Calculated properties

When orthorhombic SrN₆(011) with a fcc Au(110) overlayer is calculated with r2SCAN+rVV10, the shortest distance across is 2.29 Å and the interface dipole is 0.693 eV.
When P4/mmm NbIr(110) on P-43m Cu3VSe4(100) is calculated with r2SCAN+rVV10, the shortest distance across is 2.49 Å and the interface dipole is -0.200 eV.
When orthorhombic SrCO₃(100) with a trigonal Ti₆O(0001) overlayer is calculated with r2SCAN+rVV10, the shortest distance across is 1.94 Å and the interface dipole is 2.33 eV.
When Immm Nb3B4(101) on R-3m Ge4As2Te7(0001) is calculated with r2SCAN+rVV10, the shortest distance across is 2.24 Å and the interface dipole is -0.59 eV.
We ran r2SCAN+rVV10 on rutile IrO₂(110) with an orthorhombic Ta₅B₆(010) overlayer and found that its shortest distance across is 1.37 Å.
When tetragonal BiOI(001) with a cubic ScPt₃(100) overlayer is calculated with r2SCAN+rVV10, the shortest distance across is 2.63 Å.
We ran r2SCAN+rVV10 on cubic Mg₂Sn(110) with an orthorhombic TiGe₂(111) overlayer and found that its shortest distance across is 2.63 Å and its interface dipole is 0.41 eV.
When C2/c Cu6Sn5(001) on Fd-3m La2Hf2O7(110) is calculated with r2SCAN+rVV10, the shortest distance across is 1.98 Å.